Computed values

CaSn2 (P-3m1), +4.5% uniaxial strain along [11-20], other dimensions held
functional: LAK
uniaxial stress, positive in tension: 2.269 GPa